Simulation summary

Q: What does TASK give for CSe₂ (P4₂/mnm) (1.5 GPa) (remark: doubtful)?
A: The conduction-band effective mass is 1.17 m_e.

Task: estimate the PBEsol result for TiAl₃ (Pmmm).
Answer: near-Fermi-level density of states (DOS, window half-width ≈ 0.2 eV) 0.543 states/eV per atom, free-carrier plasma energy averaged over all directions 4.050 eV and ⟨ρλ⟩ (orientational average) 14.66 10⁻¹⁶ Ω m²

Q: What does r2SCAN+rVV10 give for Ta₉S₁₆ (P6₃mc)?
A: The energy cost of exfoliation per unit area (ΔE_exf) is 27.5 meV/Å^2 and the exfoliation energy E_exf (dispersion term omitted) is 6.4 meV/Å^2.

Task: estimate the r2SCAN+rVV10 with HSE06 band edges result for orthorhombic ScSi(001) on top of orthorhombic AlGaN₂(010) [wurtzite (10-10)] (remark: this method failed a lab check: a barrier's change between two metals on one substrate).
Answer: Ec − EF at the interface 1.65 eV and EF − Ev at the interface 2.74 eV

Task: estimate the r²SCAN result for Ga₂GeO₅ (Pbcm).
Answer: K0 92 GPa

Task: estimate the HSE06 result for SrPtCuZn (R3m) (+2.4% uniaxial strain along [1-100], other dimensions held).
Answer: calculated E_gap 0.00 eV

Task: estimate the r2SCAN+rVV10 with HSE06 band edges result for a substitutional lithium impurity at the zinc site in MgZn₂Te₃ (Cc) (4a site (0.0, 0.25, 0.5), most favorable growth conditions for the defect).
Answer: defect formation energy of the 0 charge state for EF at the valence band edge 1.15 eV and defect formation energy of the -1 charge state for EF at the valence band edge 1.23 eV

Q: What does r2SCAN+rVV10 give for C2H6KO6P (P21/c)?
A: The electron occupation of the 3p subshell per potassium atom is 6.0, the mean energy of the filled potassium 3p states measured from the valence band edge is -10.51 eV, the electron occupation of the 1s subshell per hydrogen atom is 0.5, the mean energy of the filled hydrogen 1s states measured from the valence band edge is -5.76 eV, the electron occupation of the 2p subshell per carbon atom is 2.5 and the mean energy of the filled carbon 2p states measured from the valence band edge is -4.48 eV.

Q: What does PBEsol give for ordered Cs₀.₇₅Rb₀.₂₅Cl (Im-3m)?
A: The ΔHf is -1.98 eV/atom.

Q: What does r2SCAN+rVV10 give for a small hole polaron in SiS₂ (P2₁/c)?
A: The self-trapping energy is 0.10 eV, the level energy relative to the VBM (E − E_VBM) is 0.76 eV and the structural distortion energy ΔE_dist is 0.66 eV.

Task: estimate the r²SCAN result for CsSrF₃ (R-3c).
Answer: shortest Sr–F bond length 2.39 Å and shortest Cs–F bond length 3.08 Å

Task: estimate the r²SCAN result for Se substituting for Te in Al2GeTe (I-42d) (1 in 10).
Answer: lattice parameter along the a axis 5.955 Å, length of lattice vector c 11.93 Å, average distance from the dopant site to its 4 nearest neighbors 2.600 Å and relative change in volume per atom -1.181 %

Q: What does r²SCAN give for a (101)-oriented Sc₂MoO₆ surface (P4₂/mnm) (ScO termination above O, from the bulk band edges)?
A: The VBM depth below vacuum is 7.08 eV.

Task: estimate the r²SCAN result for Sr₃Mg₂Cu₂As₄ (P-3m1).
Answer: rms atomic displacement of strontium per Cartesian direction at 298 K 0.092 Å, rms atomic displacement of magnesium per Cartesian direction at 298 K 0.094 Å, rms atomic displacement of copper per Cartesian direction at 298 K 0.101 Å and rms atomic displacement of arsenic per Cartesian direction at 298 K 0.086 Å

Q: What does r²SCAN give for Yb2Mn12P7 (P-6)?
A: The electron occupation of the 5d subshell per ytterbium atom is 2.3, the electron occupation of the 4f subshell per ytterbium atom is 13.7, the ytterbium 4f band centre (filled states only, Fermi level at zero) is -0.45 eV, the electron occupation of the 3d subshell per manganese atom is 5.8, the manganese 3d band centre (filled states only, Fermi level at zero) is -2.81 eV and the electron occupation of the 3p subshell per phosphorus atom is 4.0.

Task: estimate the HSE06, with a core hole and no reference result for Sr₂SnO₄ (Cmce).
Answer: mean O 1s BE (HSE06 with a core hole) 526.24 eV